## rhombohedral FePdO2 (R-3m, #166)
r2SCAN+U results
computed E_g: 0.00 eV

## body-centered cubic Mo (100)/tetragonal TiAlN2 (001) [rock salt (100)] stack
r2SCAN+rVV10 results
work of separation: 3.62 J/m²
d_min (film–substrate): 2.28 Å
ΔΦ (Mo relative to TiAlN2): 2.29 eV

## Nd(SO4)(OH) (P21/c), interstitial O
r2SCAN with HSE06 band edges results
ZPL of the conduction-band-to-defect transition (initial charge state -1): 3.87 eV

## rhombohedral HgNiO3 (R-3c, #167), double counting: following, bands: r2scan, kelvin: 600
r2SCAN+DMFT at 600 K results
spectral weight on magnetic ions normalised to the total at the poorer edge of the DMFT energy gap, assigned 0 if there is no gap or a broad band sets it: 0.00 %

## monoclinic Sc2Zn3In3 (Pm, #6)
DFT (r2SCAN) results
lightness (L*): 82
a*: -2
yellowness (b*): 5
metric chroma C*_ab: 5

## hexagonal Zr2RuGa3 (P6_3/mmc, #194)
DFT (r2SCAN) results
reflectance at 450 nm: 47 %
reflectance at 550 nm: 49 %
reflectance at 633 nm: 53 %
reflectance at 650 nm: 54 %

## cubic ZrCoPdIn (F-43m, #216)
DFT (r2SCAN) results
formation energy: -0.52 eV atom⁻¹

## rhombohedral Au6Zn (R-3m, #166)
DFT (r2SCAN) results
lightness (L*): 93
a*: -3
yellowness (b*): 33
metric chroma C*_ab: 33

## rhombohedral Ba8RhPt3 (R-3m, #166)
r2SCAN+rVV10 results
remark: metallic, and in good metals electrons carry most of the heat
K/G: 2.21
longitudinal wave speed c_L: 2.06 km s⁻¹
shear-wave speed c_s: 1.09 km s⁻¹
average sound speed v_avg: 1.22 km s⁻¹
Debye temperature (Θ_D): 103 K
minimum lattice thermal conductivity: 0.19 W/(m·K)

## trigonal RhPt2Ga2 (P-3m1, #164)
DFT (r2SCAN) results
remark: metallic, and in good metals electrons carry most of the heat
K/G: 2.87
longitudinal wave speed c_L: 4.47 km s⁻¹
shear-wave speed c_s: 2.18 km s⁻¹
average sound speed v_avg: 2.45 km s⁻¹
Debye temperature (Θ_D): 293 K
minimum lattice thermal conductivity: 0.79 W/(m·K)

## tetragonal BiGa2S4 (P4/nnc, #126), CB electrons
r2SCAN+SOC results
maximum power factor per unit relaxation time (PF/τ) at 300 K: 6.2 ×10¹⁰ W/(m K² s)
maximum power factor per unit relaxation time (PF/τ) at 600 K: 6.0 ×10¹⁰ W/(m K² s)
maximum power factor per unit relaxation time (PF/τ) at 900 K: 4.8 ×10¹⁰ W/(m K² s)

## rhombohedral Li3Sc3TiSe8 (R-3m, #166)
DFT (r2SCAN) results
average volume per atom: 21.5 A^3/atom

## rhombohedral H3SBr (R3m, #160), uniaxial strain ε = -1.5% along [1-100]
HSE06+D3 results
computed direct band gap: 5.768 eV
total energy per atom referenced to zero strain: 0.161 meV/atom
stress along the uniaxial loading direction (positive for tension): -0.258 GPa

## rhombohedral NaRhO2 (10-14) covered by tetragonal AgAlSe2 (101)
r2SCAN+rVV10 with HSE06 band edges results
valence band offset (AgAlSe2 relative to NaRhO2): 0.14 eV
conduction band offset (AgAlSe2 relative to NaRhO2): -0.80 eV

## ScRu4B4 (I41/acd), 99Ru Mössbauer spectrum
DFT (r2SCAN) results
chemical isomer shift of Ru relative to ruthenium metal: -0.20 mm/s
eQV_zz(Ru): -0.48 mm/s
electric field gradient (EFG) V_zz at ruthenium nuclei: -6.18 ×10²¹ V/m²
(V_xx − V_yy)/V_zz at the Ru site: 0.70

## wurtz-stannite Cu2HgSiS4, nitrogen incorporated on the sulfur sublattice, site at 0 0.36 0.09, multiplicity 2, Wyckoff letter a
DD-RSH-CAM results
remark: further charges may be stable
E(-1/0) - E_VBM: 1.27 eV
E_CBM - E(-1/0): 0.87 eV